A disordered solid solution of Cr0.25Sb1.75S3 [P1] was studied in r²SCAN+rVV10 (remark: The cell didn't keep the structure that is given, since its atoms moved up to 1.2 Å from their sites, so its values are those of a distorted form), where its formation energy per atom equals -0.36 eV atom⁻¹.

La2PdAgSb4 [P-4m2] was studied in r²SCAN+rVV10, where its EFG tensor eigenvalue V_zz for La equals -0.78 ×10²¹ V/m², its η_Q(La) equals 0.28, its magnitude of C_Q(La) equals 3.91 MHz, its highest zero-field quadrupole resonance frequency of the La nuclei equals 0.831 MHz, its EFG tensor eigenvalue V_zz for Pd equals 1.85 ×10²¹ V/m² and its η_Q(Pd) equals 0.00.